monoclinic HfVSiGe (Cm) was studied in TPSS (remark: doubtful), where its unit cell volume equals 124.8 Å³ and its number of atoms in the cell equals 8. tetragonal Cd<sub>2</sub>SSe (P-4m2) was studied in LDA, where its unit cell volume equals 101.3 Å³ and its number of atoms in the cell equals 4. Within HSE06, tetragonal BeCP<sub>2</sub> (I-42d) is found to have a unit cell volume of 619.3 Å³ and a number of formula units Z of 8. W3Ta (P2/m) was studied in PBEsol, where its unit cell volume (Z = 1) equals 64.36 Å³. Within r2SCAN, rhombohedral CaY<sub>12</sub>Zr<sub>2</sub>TcO<sub>24</sub> (R-3) is found to have a unit cell volume (hexagonal axes) of 1740 Å³ and a number of atoms in the cell of 120. Within rMS-RPBEl, orthorhombic Cs<sub>2</sub>SeF<sub>2</sub>BrCl<sub>3</sub> (Fmm2) is found to have a unit cell volume (36 atoms) of 1324 Å³. Within TM, Cs2AgRhCl6 (Fm-3m) is found to have a unit cell volume of 1027 Å³ and a number of atoms in the cell of 40. monoclinic ZrSnSe<sub>4</sub> (P2/m) was studied in PBE+D3(BJ), where its unit cell volume (Z = 1) equals 151.0 Å³ and its volume per atom equals 25.17 Å³.